{"compound": "RbCuCrCl6", "space_group": "C2, monoclinic", "method": "r2SCAN+U+rVV10", "electron density of states mass [m_e]": 17, "effective density of conduction states at 300 K [per cm³]": 1.8e+21, "distance to the next conduction band of its spin [eV]": 1.32, "hole density of states mass [m_e]": 18, "effective density of valence states at 300 K [per cm³]": 1.9e+21, "distance to the next valence band of its spin [eV]": 0.35}
{"compound": "RbH2PO3Se", "space_group": "Cm", "method": "DFT-r2SCAN", "electron density of states mass [m_e]": 0.44, "effective density of conduction states at 300 K [per cm³]": 7.3e+18, "distance to the next conduction band [eV]": 1.43, "hole mass [m_e]": 4.6, "hole density of states mass [m_e]": 7.9, "effective density of valence states at 300 K [per cm³]": 5.5e+20}
{"compound": "Zn7(SO4)2(OH)10", "space_group": "P-1", "method": "DFT-r2SCAN", "electron density of states mass [m_e]": 0.44, "effective density of conduction states at 300 K [per cm³]": 7.3e+18, "distance to the next conduction band [eV]": 2.39, "hole mass [m_e]": 3.2, "hole density of states mass [m_e]": 8.8, "effective density of valence states at 300 K [per cm³]": 6.6e+20}
{"compound": "KTlSc2S4", "space_group": "P-6m2, hexagonal", "method": "DFT-r2SCAN", "electron density of states mass [m_e]": 2.1, "effective density of conduction states at 300 K [per cm³]": 7.5e+19, "distance to the next conduction band [eV]": 0.01, "hole mass [m_e]": 0.82, "hole density of states mass [m_e]": 1.8, "effective density of valence states at 300 K [per cm³]": 6.2e+19}
{"compound": "CsVF4", "space_group": "P2/c, monoclinic", "method": "r2SCAN+U", "electron density of states mass [m_e]": 31, "effective density of conduction states at 300 K [per cm³]": 4.3e+21, "distance to the next conduction band of its spin [eV]": 0.00, "hole density of states mass [m_e]": 39, "effective density of valence states at 300 K [per cm³]": 6.2e+21, "distance to the next valence band of its spin [eV]": 0.00}
{"compound": "KNaF2", "space_group": "R-3m, rhombohedral", "method": "DFT-r2SCAN", "electron density of states mass [m_e]": 0.55, "effective density of conduction states at 300 K [per cm³]": 1e+19, "distance to the next conduction band [eV]": 2.84, "hole mass [m_e]": 7.0, "hole density of states mass [m_e]": 8.3, "effective density of valence states at 300 K [per cm³]": 6e+20}
{"compound": "HoZn3P3", "space_group": "P63/mmc, hexagonal", "method": "DFT-r2SCAN", "electron density of states mass [m_e]": 2.0, "effective density of conduction states at 300 K [per cm³]": 7.3e+19, "distance to the next conduction band [eV]": 0.00, "hole mass [m_e]": 0.43, "hole density of states mass [m_e]": 0.72, "effective density of valence states at 300 K [per cm³]": 1.5e+19}
{"compound": "C6H8CuN6O8", "space_group": "P21/c", "method": "r2SCAN+rVV10", "electron density of states mass [m_e]": 16, "effective density of conduction states at 300 K [per cm³]": 1.5e+21, "distance to the next conduction band of its spin [eV]": 0.00, "distance to the conduction bottom of the other spin [eV]": 0.65, "hole mass [m_e]": 15, "hole density of states mass [m_e]": 13}